Simulation summary

Compound  Symmetry  Case  Method  Result
Pt3Ag  Cmmm  -  PET-MAD-S 1.6 (machine-learned potential)  highest Gamma-point phonon wavenumber of the calculated cell 217.2 cm-1
hexagonal hafnium iron germanide HfFe6Ge6  P6/mmm, hexagonal  -  r2SCAN meta-GGA  real part of the dielectric constant at a wavelength of 633 nm 7.7; imaginary part of the dielectric constant at a wavelength of 633 nm 25
rhombohedral LaY2Mg9 intermetallic  R-3m, rhombohedral  -  r2SCAN meta-GGA  computed energy band gap 0.00 eV
La5Sb3Br  P63/mcm  -  r2SCAN meta-GGA  intraband plasma frequency Ω_p 2.3 eV; root-mean-square Fermi velocity 0.32 ×10⁶ m/s; Fermi-level density of states g(E_F) summed over spin 0.61 per eV per atom; electron–phonon coupling constant λ 0.35; electron–phonon transport coupling constant λ_tr 0.38; phonon energy ħω where cumulative λ_tr(ω) reaches λ_tr/2 11 meV
La7Sn3N2  Cmmm  -  r2SCAN meta-GGA  formation energy from the elements -1.08 eV per atom
LiDyW2O8  P2/c  -  r2SCAN meta-GGA  ρ 7.60 g/cm³; energy above the convex hull of competing phases -16 meV/atom
triclinic C6H18Cl4N2Pd  P-1, triclinic  -  r²SCAN+SOC  spin splitting ΔE_VB 0.00 meV; linear-in-k valence-band spin-splitting parameter 0.00 eV Å; conduction-band spin splitting 0.00 meV; CB spin-splitting coefficient α 0.00 eV Å
rhombohedral BaAg2Zn intermetallic  R-3m, rhombohedral  -  DFT (PBEsol)  resistivity ρ at 300 K 19.9 micro-ohm cm
Tl2Ag2TiS4  P42/mcm  -  HSE06 with spin-orbit coupling  computed energy band gap 1.91 eV
monoclinic Bi4Sb2S9  C2/c, monoclinic  -  r²SCAN+rVV10  formation energy from the elements -0.33 eV per atom
(110) tetragonal cesium manganese fluoride CsMnF4 surface  P4/n, tetragonal  terminated by F over CsMnF2, from the bulk band edges  r²SCAN+U  surface ionisation energy 6.24 eV
tetragonal V2Co intermetallic  I4/mcm, tetragonal  -  optB88-vdW  wavenumber of the lowest-lying optical phonon at the Brillouin zone centre (negative if imaginary) 152.3 cm-1
tetragonal Y2ScRh3 intermetallic  P4/mmm, tetragonal  -  r2SCAN meta-GGA  second-order elastic constant C11 183 GPa; second-order elastic constant C12 86.7 GPa; second-order elastic constant C13 106 GPa; second-order elastic constant C33 174 GPa; second-order elastic constant C44 41.6 GPa; second-order elastic constant C66 39.7 GPa
tetragonal ReCsO2F4  P-421m, tetragonal  -  r²SCAN+rVV10  average QTAIM atomic volume of Cs 37.3 Å3; average QTAIM atomic volume of Re 8.7 Å3; average QTAIM atomic volume of O 18.6 Å3; average QTAIM atomic volume of F 16.1 Å3
orthorhombic potassium tin iodide K2SnI4  Cmmm, orthorhombic  -  HSE06 hybrid DFT  computed smallest valence-to-conduction band separation at the same k-point 3.34 eV; computed band gap with SOC 2.95 eV; computed minimum vertical band gap in the presence of SOC 3.17 eV
ScRh3 on 4H-SiC(0001)  -  -  r2SCAN meta-GGA  energy per unit interface area 0.52 J/m²